Computed values

r2SCAN meta-GGA predicts that Si on Ga's site next to Si on Ga's site in InGaZnO4 (P2/m) (an ordered alloy) has a binding energy (positive if they attract) (Si_Ga(+1) + Si_Ga(+1) → Si_Ga–Si_Ga(+2)) of 0.10 eV. r2SCAN shifted to the HSE06 gap predicts that cubic perovskite KMgCl3 has a refractive index at long wavelengths of 1.66, an electronic permittivity of 2.75, a refractive index at 589 nm of 1.68, a Abbe number of 50, an onset of direct absorption at 1 per μm of 6.31 eV and a theoretical onset above band gap of 0.48 eV. LAK gives AgAuSnO2 (C2/c, #15) (keeping the AgAuPbO2 lattice) a theoretical band gap of 1.41 eV. PBEsol+D3 gives HgPbF6 (R-3, #148) a lowest optical phonon at the zone centre (negative if imaginary) of 49.64 cm⁻¹. r2SCAN meta-GGA gives Cs3BiPa2O9 (P-3m1, #164) an electron density of states mass of 6.2 m_e, an effective density of conduction states at 300 K of 3.8e+20 per cm³, a distance to the next conduction band of 1.62 eV, a hole mass of 1.6 m_e, a hole density of states mass of 3.2 m_e and an effective density of valence states at 300 K of 1.4e+20 per cm³. r2SCAN meta-GGA gives YSc3Fe (Pm-3m, #221) a mean Bader basin volume (Y) of 27.2 Å³, a mean Bader basin volume (Sc) of 16.4 Å³ and a mean Bader basin volume (Fe) of 44.3 Å³. HSE06 hybrid DFT predicts that the (010) surface of Al2Mo3O12 (Pbcn) (ending in 4 O over Mo and 2 Mo, from the bulk band edges) has a surface electron affinity of 5.78 eV. r2SCAN meta-GGA gives RhPdZnSn (F-43m, #216) a volume of 15.4 Å³/atom.